Calculated properties

## tetragonal Ca2Pd3Sb4 in I4/mmm, #139
r²SCAN results
absorption of a small sphere in water (400 to 700 nm): 27 μm²/μm³
absorption of a small sphere in water (700 to 1350 nm): 5.3 μm²/μm³

## monoclinic PbP2O6 in C2/m, #12
GGA-PBEsol results
lowest optical phonon at the zone centre (negative if imaginary): -488.6 cm⁻¹
mean electronic relative permittivity: 3.358
long-wavelength refractive index (mean over directions): 1.832
experiment: PbP2O6 (amorphous): refractive index = 1.772 (at 546.1 nm)

## monoclinic strontium magnesium fluoride in P21, #4
SCAN results
formation energy: -4.0 eV per atom

## CuGa3P2Se2 in P-4m2
r²SCAN results
bulk over shear modulus: 1.85
longitudinal sound speed: 5.26 km/s
transverse sound speed: 2.95 km/s
mean sound speed: 3.28 km/s
Debye temperature: 354 K
minimum lattice thermal conductivity: 0.82 W/(m K)

## Bi2UO6 in P-3m1
r²SCAN results
theoretical band gap: 1.6 eV

## Ba2La5As3S4 in I4/mmm
r²SCAN results
magnetic moment: 0.0 μB per atom

## monoclinic Mg2ZnNiO4 in P2/m, #10
HSE results
sizes of the largest moments within atomic spheres (Ni): 1.71 μB

## tetragonal Rb5AuI4 in I4/mmm, #139, +1% (001) biaxial strain
mBJ results
theoretical smallest direct gap: 3.523 eV

## monoclinic Cu2CdSnSe2S2 in C2, #5, substitutional N on the Se site
r2SCAN with HSE06 band edges results
unpaired electrons (charge 0): 1
unpaired electrons (charge -1): 0.00

## orthorhombic Ni4PtCu in Cmmm, #65
r2SCAN with spin–orbit coupling results
orbital moments (spins along c, Pt): 0.091 μB
orbital moments (spins along a, Pt): 0.082 μB

## tetragonal MnPt9Ga2 in P4/mmm, #123
r²SCAN results
states at the Fermi level per eV per atom of its element (Mn 3d): 0.33
states at the Fermi level per eV per atom of its element (Pt 5d): 0.86
states at the Fermi level per eV per atom of its element (Ga 4s): 0.13
states at the Fermi level per eV per atom of its element (Ga 4p): 0.11

## trigonal LaCoPoO6 in P312, #149, +3% (0001) biaxial strain
r²SCAN results
volume: 14 Å³ per atom

## tetragonal Li2GaBO4 in I-4, #82
r²SCAN results
energy above hull: 31 meV/atom
cohesive energy: 5.30 eV/atom
density: 3.70 g/cm³

## orthorhombic Sm3FeO6 in Cmc21, #36
r2SCAN+U results
formation energy: -3.3 eV per atom

## olivine-type cadmium orthogermanate in Pnma, #62
r²SCAN results
binding energy of a hydrogen-like donor: 51.6 meV
orbital radius of a hydrogen-like donor: 15.3 Å
static permittivity that screens a point charge: 9.1

## tetragonal Mg2Cd2S3Se in P4/mmm, #123
r²SCAN results
volume: 20 Å³ per atom